Computed values

We ran r²SCAN on Ca2Cu3TaO6(010) (C2/m) and found that its surface energy σ is 0.74 J m-2.
When HfRhZn2 (Pmmn) is calculated with r²SCAN, the incompressibility is 148 GPa.